DFT results

## InGa<sub>2</sub>AlN<sub>2</sub>P<sub>2</sub> (Pm)
r2SCAN+SOC results
cell volume: 131.0 Å³
number of atoms in the cell: 8